DFT results

r²SCAN with HSE06 band edges predicts that a zinc-on-indium antisite defect (Zn(In)) in AgInS5Zn3 (No. 1) (site 1a at 0.5 0.74 0.2) (remark: further charges may be stable) has an acceptor ionization energy (-1/0) of 0.35 eV and a transition level ε(-1/0) measured down from the CBM of 2.05 eV. r²SCAN with HSE06 band edges gives a nitrogen atom occupying an oxygen lattice site (N(O)) in CaO5Ti2 (No. 55) (site 4h at 0.16 0.07 0.5) (remark: further charges may be stable) a transition level ε(+1/+3) measured from the VBM of 1.40 eV, a transition level ε(+1/+3) measured down from the CBM of 2.90 eV, a transition level ε(-1/+1) measured from the VBM of 2.00 eV and a transition level ε(-1/+1) measured down from the CBM of 2.29 eV.